Crystal  Symmetry  Case  Functional  Remark  Result  experiment
Au$_{4}$Zn$_{3}$  R-3  -  r2SCAN  -  states at Fermi level with spin-orbit coupling 0.25 per eV per atom  -
Ag$_{2}$CoCu$_{3}$(10-10)  P-3m1  6.9 Å thick film  PBEsol  -  surface energy 1.39 J/m2  -
La$_{2}$Pd$_{9}$Sc  P4/mmm  -  r2SCAN  -  quadrupole coupling size (Sc) 0.745 MHz; highest NQR line (Sc) 0.160 MHz  -
CaSr$_{7}$  Fm-3m  -  r2SCAN  -  states at the Fermi level per eV per atom of its element (Sr 4d) 0.57; states at the Fermi level per eV per atom of its element (Ca 3d) 0.35  -
AgBiCr$_{4}$O$_{14}$  I4  hole transport  r2SCAN+SOC  The holes are so heavy that they may hop rather than move in bands, which the calculation assumes  Seebeck coefficient at 300 K (doping 1e+18 per cm³) 767 μV/K; Seebeck coefficient at 300 K (doping 1e+19 per cm³) 568 μV/K; Seebeck coefficient at 300 K (doping 1e+20 per cm³) 369 μV/K; Seebeck coefficient at 300 K (doping 1e+21 per cm³) 160 μV/K  -
BaRuIn2Ga  P4/mmm  -  r2SCAN  -  field gradient Vzz (Ga) -19.9 ×10²¹ V/m²; field gradient's asymmetry (Ga) 0.00; quadrupole coupling size (Ga) 82.3 MHz; highest NQR line (Ga) 41.2 MHz  -
GePdS$_{3}$  C2/m  $\mathrm{Cr_{Ge}}$  r2SCAN+rVV10, against HSE06's band edges  -  defect's donor level, below the conduction-band bottom 1.92 eV; defect's acceptor level, above the valence-band top 1.65 eV; defect's deepest level, from the nearer band edge 0.57 eV  -
Ag$_{2}$AlInSe$_{4}$  I-4  $\mathrm{V_{Ag}}$, growth environment most conducive to this defect, lattice site 2c (0, 0.5, 0.25)  r2SCAN+rVV10 with HSE06 band edges  -  formation energy with Fermi level at valence band top (charge 0) 0.88 eV; formation energy with Fermi level at valence band top (charge -1) 0.97 eV  -
Br$_{8}$Mg$_{3}$Mn  R-3m  -  HSE06  -  calculated least direct gap 4.84 eV  -
BeO  I4/m  -  r2SCAN shifted to the HSE06 gap  -  onset of direct absorption at 1 per μm 8.44 eV; calculated onset above band gap 0.05 eV; onset of direct absorption at 10 per μm 9.15 eV; direct absorption at 589 nm 0.00 per μm; efficiency of an ideal solar cell 0.5 μm thick by direct absorption 0.0 %  -
Mg$_{2}$Y/β-Ga$_{2}$O$_{3}$(100)  -  -  r2SCAN  -  interface energy -4.70 J/m²  -
AgBr$_{2}$I(100)  C2/m  11.0 Å thick film  LDA (VWN)  doubtful: it includes the strain energy of another functional's geometry  surface energy 0.17 J/m2  -
Rh$_{8}$Sb$_{2}$Zr(001)  Immm  6.1 Å thick film  SG4  -  density of states within about 0.2 eV of the Fermi level 1.357 states/eV per atom  -
AcO$_{2}$SbSe  Cmcm  -  r2SCAN shifted to the HSE06 gap  -  refractive index at long wavelengths 2.50; electronic permittivity 6.23; refractive index at 589 nm 2.64; birefringence at long wavelengths 0.134; birefringence at 589 nm 0.164; Abbe number 14  -
monoclinic AsGe  -  -  r2SCAN+rVV10  -  hydrostatic bulk modulus 23.4 GPa  -
MnRuTa$_{2}$  Fm-3m  -  r2SCAN  -  states at the Fermi level per eV per atom of its element (Ta 5d) 0.71; states at the Fermi level per eV per atom of its element (Mn 3d) 0.40; states at the Fermi level per eV per atom of its element (Ru 4d) 0.85  -
PoYb  Fm-3m  -  r2SCAN+rVV10  -  shear modulus 27.5 GPa; Young's modulus 66.9 GPa; Poisson ratio 0.22; density 9.65 g/cm³; hydrostatic bulk modulus 39.4 GPa; universal anisotropy index 1.2  -
Ba$_{2}$Mn$_{4}$O$_{11}$Sm$_{2}$  Ibam  -  r2SCAN  -  density 6.82 g/cm³; energy above competing phases -6 meV/atom  -
Zr$_{5}$Ge$_{2.25}$Sb$_{0.75}$  P6$_{3}$/mcm  statistically disordered mixed crystal  r2SCAN  -  mixing energy 4.1 meV/atom; interaction parameter 0.058 eV per shared site; net spin moment 0.00 μB/atom; density 7.19 g/cm³; volume above Vegard's law 0.1 %  -
AlGa$_{3}$N$_{4}$  P3m1  +1.6% axial strain in the [0001] direction  PBEsol  -  volume 11.3 Å³/atom  -
InSe  C2/m  biaxially strained by -0.75% in the (100) plane  HSE06+D3  -  calculated smallest direct gap 2.067 eV  unstrained InSe (layered): smallest direct gap = 1.42 eV (optical)
Fe$_{0.62}$Si$_{0.17}$P$_{0.21}$ metallic glass  -  -  r2SCAN  a learned potential made the glass  density 6.515 g/cm³; mean coordination 11.285; mean bond length 2.526 Å; formation energy -0.135 eV/atom  -
a-Al–Si–O (25 at.% Al, 12.5 at.% Si and 62.5 at.% O)  -  $\mathrm{C_{O}}$, arithmetic mean over sites  HSE06  this method failed its lab check; a learned potential made the glass; HSE06 spreads holes too much in silica  transition level above valence band (+2/-1) 2.84 eV; transition level below conduction band (+2/-1) 2.90 eV  -
CuPt-ordered AsGa$_{2}$P  -  -  r2SCAN+rVV10  -  bulk modulus 82 GPa  -